Simulation summary

formula, space group, case, functional, remark, result
MnFeNi4Ga2, P4/mmm, -, LDA, -, density of states N(E) averaged over approximately E_F ± 0.4 eV 0.702 states/eV per atom; degree of spin polarisation around E_F -42.52 %; maximum atom-resolved spin moment 3.395 μ_B
Ti4C2PS, P-6m2, -, r2SCAN, -, bulk modulus B 192 GPa
CdHg2Zn2Se5, R3m, +3.6% biaxial strain in the (0001) plane, r2SCAN+D4, -, strain-induced change in total energy 18.49 meV atom⁻¹; half-trace of the in-plane stress tensor (compression negative) 3.045 GPa
EuZnSi, P63/mmc, (10-12)-oriented surface, r2SCAN, -, workfunction 3.6 eV
PKU-5 (Al4B6O15), -, "Be on B's site, site 9b at 0.18 0.04 0.31", r2SCAN with HSE06 band edges, further charges may be stable, ZPL position for electron capture by a center of charge 0 5.29 eV; Franck–Condon shift for electron capture at charge 0 1.42 eV; average phonon energy ⟨ħω⟩ for electron trapping at a defect of charge 0 95 meV; Huang–Rhys factor (lower bound) for electron capture in the 0 charge state 14.9; configuration-coordinate crossing-point barrier for electron capture by the 0 charge state 2.64 eV; peak emission energy E_em for electron capture at charge 0 (if radiative) 3.87 eV
K3CrPu2Te6, C2/m, -, r2SCAN+rVV10, -, E_hull 41 meV atom⁻¹; energy of cohesion 3.61 eV/atom; crystal density 5.75 g/cm³; heat of formation with spin-orbit effects included -1.182 eV/atom
BaTaS3, P63/mmc, -, r2SCAN, -, Im ε_inter at ħω = 0.5 eV 11; Im ε_inter at ħω = 0.75 eV 5.4; Im ε_inter at ħω = 1 eV 2.6; Im ε_inter at ħω = 1.25 eV 1.7; Im ε_inter at ħω = 1.5 eV 1.2; Im ε_inter at ħω = 2 eV 1.2
BiFePtO6, P-31c, -, r2SCAN+U, -, magnitude of the Fe spin magnetic moment with spin-orbit coupling 3.90 μ_B
AgBO2, C2/c, -, r2SCAN+rVV10, -, bulk modulus B 94 GPa
I-42d AgInS2 (101) covered by Fd-3m Ti2C (100), -, -, r2SCAN+rVV10, this method failed a lab check: work of separation, interface separation energy 2.43 J/m2
Pd2RhIn3, P-3m1, -, HSE12s, -, density of states N(E) averaged over approximately E_F ± 0.2 eV 0.410 states/eV per atom; G_VRH 31.91 GPa; Young's modulus (Voigt–Reuss–Hill average) 89.14 GPa; elastic stiffness coefficient c11 211.3 GPa; elastic stiffness coefficient c12 111.6 GPa; elastic stiffness coefficient c13 106.9 GPa
Sr3MnSi2O8, P-3m1, "(11-20) surface, ending in 2 O over Sr3MnSi2O4", r2SCAN+U, -, computed band gap energy at the crystal face 3.12 eV
C7H5Br2O2Re, P21/m, -, r2SCAN+rVV10, -, CBM effective mass 1.70 mₑ
K2UOs3O12, C2, -, r2SCAN, -, atomic volume 15 Å³ per atom
R-3m Ba2NF(10-14) on F-43m BN(100), -, -, r2SCAN+rVV10 with HSE06 band edges, -, valence-band offset (Ba2NF minus BN) 0.895 eV; conduction-band offset (Ba2NF minus BN) -3.06 eV
Y4AuC2Sb, P-6m2, -, r2SCAN, -, L* 75; a* (CIELAB colour) -1; yellowness (b*) -6; CIELAB chroma C* 6